Simulation summary

Sr₃MnV₂O₈ (strontium manganese vanadium oxide) (Pmc2₁, No. 26) by r²SCAN -> unit-cell volume 350.8 Å³, number of formula units Z 2
O6 S1 Sr3 (Cmc2₁, No. 36) by r²SCAN -> unit-cell volume 680.4 Å³, number of atoms in the cell 40
ScBiO2 (R-3m) by GGA-PBEsol -> unit-cell volume (hexagonal axes, Z = 3) 189.1 Å³
CuGa2SbSe2 (I-4m2) by PET-MAD-S 1.6 (machine-learned potential) -> unit-cell volume (Z = 2) 291.3 Å³, volume per atom 24.28 Å³